formula, symmetry, method, unit-cell volume [Å³], number of atoms in the cell, volume per atom [Å³]
strontium manganese germanide SrMnGe, "P4/nmm, no. 129", DFT-PBE, 142.9, 6, 23.82